Computed values

Crystal & Space group & Method & Calculated direct band gap [eV] & Calculated band gap with SOC [eV] \\
\hline
C9H8O & P2_1/c & HSE06 & 3.56 & 3.47 \\